Calculated properties

Cs₂H₆NaSc in Fm-3m, No. 225 by DFT (r2SCAN) => mean Cs Bader volume 36.0 Å3, mean Na Bader volume 10.8 Å3, mean Sc Bader volume 11.0 Å3, mean H Bader volume 14.8 Å3